Calculated properties

Crystal	Space group	System	Method	Remark	Result	measured
MnCo3	Fm-3m, cubic	temperature: 300	self-consistent phonons (a learned potential corrected by PBEsol, on DFT's structure as the potential relaxed it when warm)	-	SCPH phonon entropy at 300 K using a machine-learned potential corrected to PBEsol 111.2 J/(mol K); dynamical stabilization temperature (SCPH, PBEsol-corrected potential) 0.0 K; anharmonicity measure σ at 300 K excluding zero-point motion (SCPH, PBEsol-corrected potential) 0.17	-
BeCdGe2As4	I-4, tetragonal	-	r2SCAN	-	Cv (T = 50 K) 53.6 J/(mol K); Cv (T = 100 K) 111.2 J/(mol K); Cv (T = 200 K) 163.2 J/(mol K); Cv (T = 298 K) 180.8 J/(mol K); Cv (T = 600 K) 194.4 J/(mol K); Cv (T = 1000 K) 197.6 J/(mol K)	-
CrMo3Ru2	R-3m	+2.4% biaxial strain in the (11-20) plane, other dimensions held	PBEsol+DMFT	-	electronic heat capacity coefficient 10.302 mJ/(mol K²)	-
Ta2CrRu	Fm-3m, cubic	-	r2SCAN	-	min. optical phonon freq. at Γ (imag. as negative) 168.3 cm-1; directionally averaged linear coefficient of thermal expansion (CTE) at 300 K 5.459 ppm/°C; thermodynamic Grüneisen parameter γth at 300 K 1.667; isobaric heat capacity at 300 K 94.08 J/(mol K); absolute entropy at 298.15 K 119.44 J/(mol K)	-
PuNiC2	Amm2, orthorhombic	-	r2SCAN	-	E above hull 0.0 meV atom⁻¹; E_coh 6.01 eV atom⁻¹; N(EF) 0.46 per eV per atom; bare Sommerfeld coefficient 4.36 mJ/(mol K²); D_calc 10.69 g/cm³; ΔEf with SOC -0.225 eV atom⁻¹	-
Ni2AgS4	P2/m	-2.4% biaxial strain in the (001) plane	PBEsol+DMFT	-	electronic heat capacity coefficient 5.054 mJ/(mol K²)	-
amorphous Bi49Ti31Nb20 oxide	-	-	r2SCAN+rVV10	a learned potential made the glass	vibrational entropy at 300 K 2.78 k_B per atom; ZPVE 62.4 meV atom⁻¹	-
B20 chromium monogermanide (CrGe)	P213, cubic	at 9 GPa	PBEsol+DMFT	-	electronic heat capacity coefficient 10.966 mJ/(mol K²)	-
TiCo4Pt3	I4/mmm	at 9 GPa	PBEsol+DMFT	-	electronic heat capacity coefficient 64.752 mJ/(mol K²)	-
La5Zn2In5	C2/m, monoclinic	-	r2SCAN	-	E above hull 59 meV atom⁻¹; E_coh 3.45 eV atom⁻¹; N(EF) 0.45 per eV per atom; bare Sommerfeld coefficient 12.8 mJ/(mol K²); D_calc 6.84 g/cm³	-
Pu2Br4Cl	R-3m	-	r2SCAN+rVV10	-	E above hull 67 meV atom⁻¹; E_coh 4.07 eV atom⁻¹; N(EF) 1.23 per eV per atom; bare Sommerfeld coefficient 20.37 mJ/(mol K²); D_calc 6.34 g/cm³; ΔEf with SOC -1.910 eV atom⁻¹	-
FePd6Cu2	C2/m, monoclinic	-	r2SCAN	-	E above hull 26 meV atom⁻¹; E_coh 4.24 eV atom⁻¹; N(EF) 0.47 per eV per atom; bare Sommerfeld coefficient 9.99 mJ/(mol K²); D_calc 10.84 g/cm³	-
Mg8AuAl2	Immm, orthorhombic	-	r2SCAN	-	E above hull 45 meV atom⁻¹; E_coh 2.33 eV atom⁻¹; N(EF) 0.33 per eV per atom; bare Sommerfeld coefficient 8.5 mJ/(mol K²); D_calc 3.27 g/cm³; ΔEf with SOC -0.127 eV atom⁻¹	-
MoCrMn	Imma, orthorhombic	-	r2SCAN	-	E above hull 226 meV atom⁻¹; E_coh 3.89 eV atom⁻¹; N(EF) 1.04 per eV per atom; bare Sommerfeld coefficient 7.35 mJ/(mol K²); D_calc 8.63 g/cm³	-
amorphous La54Hf46 oxynitride with 33% N	-	-	r2SCAN+rVV10	a learned potential made the glass	vibrational entropy at 300 K 2.95 k_B per atom; ZPVE 56.7 meV atom⁻¹	-
Ta4NbRu5	P4/mmm, tetragonal	-	r2SCAN	-	E above hull 60 meV atom⁻¹; E_coh 7.32 eV atom⁻¹; N(EF) 0.75 per eV per atom; bare Sommerfeld coefficient 17.7 mJ/(mol K²); D_calc 13.88 g/cm³; ΔEf with SOC -0.354 eV atom⁻¹	-
Ni5AlSe2	I4/mmm	sheet, 3 layers	PBEsol+DMFT	-	electronic heat capacity coefficient 13.536 mJ/(mol K²)	-
Y2Au6Ga	P-3m1, trigonal	-	r2SCAN	-	E above hull 51 meV atom⁻¹; E_coh 4.16 eV atom⁻¹; N(EF) 0.38 per eV per atom; bare Sommerfeld coefficient 8.01 mJ/(mol K²); D_calc 13.1 g/cm³; ΔEf with SOC -0.661 eV atom⁻¹	-
MgTiIrIn	F-43m, cubic	-	PBEsol	-	min. optical phonon freq. at Γ (imag. as negative) 142.2 cm-1; directionally averaged linear coefficient of thermal expansion (CTE) at 300 K 10.94 ppm/°C; thermodynamic Grüneisen parameter γth at 300 K 2.072; isobaric heat capacity at 300 K 94.00 J/(mol K); absolute entropy at 298.15 K 128.60 J/(mol K); double refraction (ne − no) 0.000	-
wurtzite gallium(III) phosphide (GaP)	P63mc, hexagonal	-	r2SCAN	-	50 K vibrational entropy 4.0 J/(mol K); 100 K vibrational entropy 14.2 J/(mol K); 200 K vibrational entropy 35.0 J/(mol K); 298 K vibrational entropy 51.2 J/(mol K); 600 K vibrational entropy 83.4 J/(mol K); 1000 K vibrational entropy 108.4 J/(mol K)	GaP (F-43m): standard entropy = 53.2 J/(mol K) (298 K)
Ta2Ni3Pt4	C2/m, monoclinic	-	r2SCAN	-	E above hull 52 meV atom⁻¹; E_coh 6.41 eV atom⁻¹; N(EF) 0.60 per eV per atom; bare Sommerfeld coefficient 12.78 mJ/(mol K²); D_calc 17.29 g/cm³; ΔEf with SOC -0.567 eV atom⁻¹	-
NiPt3Si4	P21/m	-	r2SCAN	-	E above hull 5 meV atom⁻¹; E_coh 5.68 eV atom⁻¹; N(EF) 0.25 per eV per atom; bare Sommerfeld coefficient 4.72 mJ/(mol K²); D_calc 10.97 g/cm³; ΔEf with SOC -0.618 eV atom⁻¹	-
LaNiGa3	I4mm	+1.5% uniaxial strain along [001], other dimensions held	PBEsol+DMFT	-	electronic heat capacity coefficient 5.840 mJ/(mol K²)	-
Ca2RhSi	Pmc21	-	PET-MAD, harmonic, at constant volume, on a structure that the potential relaxed and DFT didn't	-	lattice specific heat Cv at 298 K (harmonic phonons, ML potential) 93.6 J/(mol K)	-